Simulation summary

When monoclinic O₃Pb₂Tl₂ in P2₁/c, No. 14 (temperature: 300) is calculated with Boltzmann equation in PET-MAD, on a structure that the potential relaxed and DFT didn't, the isotropic average of the lattice thermal conductivity κ_l at 300 K from MLP-based BTE calculations is 0.68 W m⁻¹ K⁻¹, the lattice contribution to the thermal conductivity at 300 K, maximum over all directions (Boltzmann transport, machine-learnt potential) is 0.84 W m⁻¹ K⁻¹, the lattice thermal conductivity along the least conductive direction at 300 K (BTE, machine-learned potential) is 0.51 W m⁻¹ K⁻¹, the κ_L,max/κ_L,min at 300 K (MLIP, BTE) is 1.65, the average isotopically pure lattice thermal conductivity at 300 K (BTE, machine-learning potential) is 0.68 W m⁻¹ K⁻¹ and the MLIP-BTE average phonon linewidth normalized by frequency at 300 K is 6.05 %.
We ran Boltzmann equation in PET-MAD, on a structure that the potential relaxed and DFT didn't on MgGeN2 in Pna21 (temperature: 300) and found that its isotropic average of the lattice thermal conductivity κ_l at 300 K from MLP-based BTE calculations is 62.86 W m⁻¹ K⁻¹, its lattice contribution to the thermal conductivity at 300 K, maximum over all directions (Boltzmann transport, machine-learnt potential) is 67.58 W m⁻¹ K⁻¹, its lattice thermal conductivity along the least conductive direction at 300 K (BTE, machine-learned potential) is 59.89 W m⁻¹ K⁻¹, its κ_L,max/κ_L,min at 300 K (MLIP, BTE) is 1.13, its average isotopically pure lattice thermal conductivity at 300 K (BTE, machine-learning potential) is 69.05 W m⁻¹ K⁻¹ and its MLIP-BTE average phonon linewidth normalized by frequency at 300 K is 0.40 %.
We ran Boltzmann equation in PET-OMat, on a structure that the potential relaxed and DFT didn't on half-Heusler PtSnTi (temperature: 300) and found that its isotropic average of the lattice thermal conductivity κ_l at 300 K from MLP-based BTE calculations is 17.56 W m⁻¹ K⁻¹, its lattice contribution to the thermal conductivity at 300 K, maximum over all directions (Boltzmann transport, machine-learnt potential) is 17.56 W m⁻¹ K⁻¹, its lattice thermal conductivity along the least conductive direction at 300 K (BTE, machine-learned potential) is 17.56 W m⁻¹ K⁻¹, its κ_L,max/κ_L,min at 300 K (MLIP, BTE) is 1.00, its average isotopically pure lattice thermal conductivity at 300 K (BTE, machine-learning potential) is 18.06 W m⁻¹ K⁻¹ and its MLIP-BTE average phonon linewidth normalized by frequency at 300 K is 0.54 %.
When rhombohedral ordered LuI₀.₅Br₂.₅ in R3m, No. 160 (temperature: 300) is calculated with Boltzmann equation in PET-MAD, on a structure that the potential relaxed and DFT didn't, the isotropic average of the lattice thermal conductivity κ_l at 300 K from MLP-based BTE calculations is 0.42 W m⁻¹ K⁻¹, the lattice contribution to the thermal conductivity at 300 K, maximum over all directions (Boltzmann transport, machine-learnt potential) is 0.66 W m⁻¹ K⁻¹, the lattice thermal conductivity along the least conductive direction at 300 K (BTE, machine-learned potential) is 0.30 W m⁻¹ K⁻¹, the κ_L,max/κ_L,min at 300 K (MLIP, BTE) is 2.17, the average isotopically pure lattice thermal conductivity at 300 K (BTE, machine-learning potential) is 0.42 W m⁻¹ K⁻¹ and the MLIP-BTE average phonon linewidth normalized by frequency at 300 K is 3.72 %.
We ran Boltzmann equation in PET-MAD, on a structure that the potential relaxed and DFT didn't on monoclinic HfLu₂Mo₂O₁₂Pb in P2/c, No. 13 (temperature: 300) and found that its isotropic average of the lattice thermal conductivity κ_l at 300 K from MLP-based BTE calculations is 1.02 W m⁻¹ K⁻¹ and its MLIP-BTE average phonon linewidth normalized by frequency at 300 K is 5.96 %.
Measurements on Mg3Sb2 (P-3m1) find a thermal conductivity of 1.4 W/(m K) (300 K, lattice part, p-type, approximate). We ran Boltzmann equation in PET-MAD, on a structure that the potential relaxed and DFT didn't on monoclinic Mg₃Sb₂ (magnesium antimonide) in C2/m, No. 12 (temperature: 300) and found that its isotropic average of the lattice thermal conductivity κ_l at 300 K from MLP-based BTE calculations is 0.66 W m⁻¹ K⁻¹, its lattice contribution to the thermal conductivity at 300 K, maximum over all directions (Boltzmann transport, machine-learnt potential) is 0.76 W m⁻¹ K⁻¹, its lattice thermal conductivity along the least conductive direction at 300 K (BTE, machine-learned potential) is 0.54 W m⁻¹ K⁻¹, its κ_L,max/κ_L,min at 300 K (MLIP, BTE) is 1.41, its average isotopically pure lattice thermal conductivity at 300 K (BTE, machine-learning potential) is 0.66 W m⁻¹ K⁻¹ and its MLIP-BTE average phonon linewidth normalized by frequency at 300 K is 5.79 %.
In experiments on NiO (Fm-3m), the thermal conductivity is 20 W/(m K) (ceramic, 300 K, 11.5% porosity) and the thermal conductivity is 0.37 W/(cm K) (single crystal, 310 K). When cubic NiO (nickel(II) oxide) in Fm3̄m, No. 225 (temperature: 300, grain: 20) is calculated with Boltzmann equation in PET-OMat, on a structure that the potential relaxed and DFT didn't (remark: without scattering by spins), the isotropic average of the lattice thermal conductivity κ_l at 300 K from MLP-based BTE calculations is 33.47 W m⁻¹ K⁻¹, the lattice contribution to the thermal conductivity at 300 K, maximum over all directions (Boltzmann transport, machine-learnt potential) is 33.47 W m⁻¹ K⁻¹, the lattice thermal conductivity along the least conductive direction at 300 K (BTE, machine-learned potential) is 33.47 W m⁻¹ K⁻¹, the κ_L,max/κ_L,min at 300 K (MLIP, BTE) is 1.00, the average isotopically pure lattice thermal conductivity at 300 K (BTE, machine-learning potential) is 34.27 W m⁻¹ K⁻¹ and the κ_lat (a axis, 300 K, MLIP-BTE) is 33.47 W m⁻¹ K⁻¹.
When rhombohedral Ag₄Au₃Co₄Ir₃O₁₄ in R3, No. 146 (temperature: 300, grain: 50) is calculated with Boltzmann equation in PET-MAD, on a structure that the potential relaxed and DFT didn't, the isotropic average of the lattice thermal conductivity κ_l at 300 K from MLP-based BTE calculations is 12.14 W m⁻¹ K⁻¹, the lattice contribution to the thermal conductivity at 300 K, maximum over all directions (Boltzmann transport, machine-learnt potential) is 13.52 W m⁻¹ K⁻¹, the lattice thermal conductivity along the least conductive direction at 300 K (BTE, machine-learned potential) is 11.45 W m⁻¹ K⁻¹, the κ_L,max/κ_L,min at 300 K (MLIP, BTE) is 1.18, the average isotopically pure lattice thermal conductivity at 300 K (BTE, machine-learning potential) is 12.25 W m⁻¹ K⁻¹ and the MLIP-BTE average phonon linewidth normalized by frequency at 300 K is 0.62 %.